When TaGa2Ge2 (Cmcm) is calculated with r2SCAN meta-GGA, the conventional cell volume is 2938 Å³ and the number of formula units Z is 32.
We ran GGA-PBEsol on monoclinic K2IrCl2Br4 (C2/m, No. 12) and found that its conventional cell volume is 500.6 Å³, its number of atoms in the cell is 18 and its volume per atom is 27.81 Å³.
When chalcopyrite zinc silicon phosphide is calculated with GGA-PBEsol, the volume of the unit cell is 299.4 Å³, the number of formula units Z is 4 and the volume per atom is 18.71 Å³.
When fluorite-type SiO2 (Fm-3m) is calculated with MACE-MPA-0 (machine-learned potential), the unit cell volume (Z = 4) is 95.46 Å³.
We ran HSE06 hybrid DFT on monoclinic Li2BeB2O5 (C2, No. 5) and found that its unit cell volume is 140.8 Å³ and its number of atoms in the cell is 20.
We ran r2SCAN meta-GGA on trigonal BaCu2SnS4 (CBTS) (P3121, No. 152) and found that its cell volume (Z = 3) is 555.8 Å³.
We ran HSEsol on hexagonal MgZr4InC2 (P-6m2, No. 187) and found that its unit-cell volume (8 atoms) is 146.2 Å³.
We ran PET-OMAD-S (machine-learned potential) on Mg6SiSnGe (Imm2) and found that its unit cell volume is 407.2 Å³ and its number of formula units Z is 2.
We ran GGA-PBEsol on rock-salt CaO (Fm-3m) and found that its unit cell volume (Z = 4) is 108.9 Å³.
When monoclinic CdMgSSe (Cm, No. 8) is calculated with GGA-PBEsol, the cell volume is 404.6 Å³ and the number of formula units Z is 4.
We ran r2SCAN meta-GGA on cubic BaCaNiSbO6 (F-43m, No. 216) and found that its conventional cell volume (Z = 4) is 487.2 Å³.
When rhombohedral RbScTe2 (R-3m, No. 166) is calculated with GGA-PBE, the unit cell volume (hexagonal axes) is 415.9 Å³ and the number of atoms in the cell is 12.
When monoclinic Cu2NiAlO4 (P2/m, No. 10) is calculated with r2SCAN+U, the unit cell volume is 82.24 Å³, the number of formula units Z is 1 and the volume per atom is 10.28 Å³.
When monoclinic CuFeP2 (P21/m, No. 11) is calculated with PET-OMat-S (machine-learned potential), the unit cell volume is 100.5 Å³ and the number of atoms in the cell is 8.
We ran r2SCAN meta-GGA on monoclinic FeOSe (P21/c, No. 14) and found that its cell volume V (Z = 4) is 170.8 Å³.
We ran r2SCAN meta-GGA on tetragonal Ba3SiO5 (tribarium silicate) (I4/mcm, No. 140) and found that its conventional cell volume (36 atoms) is 600.5 Å³ and its volume per atom is 16.68 Å³.
When trigonal Ga2CO (P3m1, No. 156) is calculated with GGA-PBEsol, the unit cell volume (Z = 1) is 49.32 Å³.
When trigonal SnSi4C3Ge2 (P3m1, No. 156) is calculated with GGA-PBEsol, the volume of the conventional unit cell (Z = 1) is 153.1 Å³.
We ran r2SCAN+rVV10 on trigonal Ga6As5N (P31m, No. 157) and found that its cell volume V is 242.0 Å³ and its number of atoms in the cell is 12.
We ran r2SCAN meta-GGA on monoclinic Ba5CaSi2O10 (C2, No. 5) and found that its conventional cell volume (36 atoms) is 595.8 Å³.
When tetragonal CaSi2Al2 (P4/nmm, No. 129) is calculated with BEEF-vdW, the unit cell volume (Z = 2) is 200.6 Å³.
We ran GGA-PBEsol on Sr3CaHF7 (Amm2) and found that its volume of the conventional unit cell (Z = 2) is 367.7 Å³.
We ran r2SCAN meta-GGA on tetragonal ZrRuGe (P4/nmm, No. 129) and found that its cell volume V (6 atoms) is 106.1 Å³ and its volume per atom is 17.69 Å³.
When Au8In (I4/mmm) is calculated with HSE06 hybrid DFT, the volume of the unit cell (18 atoms) is 322.8 Å³.